r2SCAN predicts that CsCuSc2S4 in Cmcm, #63 has an energy of formation of -1.70 eV per atom.
r2SCAN predicts that ScSn3 in Pm-3m, #221 has a volume of 24.3 Å³ per atom.
r2SCAN predicts that SrMgO4 in C2, #5 has a hole mass (harmonic mean over directions) of 1.831 m_e, a shear modulus (Hill average) of 39.90 GPa, a Young's modulus (Hill average) of 106.2 GPa, a Poisson's ratio (Hill average) of 0.331 and a longitudinal speed of sound in a polycrystal of 6.306 km/s.
r2SCAN gives dilute B_{Si} in full-Heusler Co2MnSi a heat of solution at saturation of 1.74 eV and a change of volume of -5.7 Å³ per solute atom.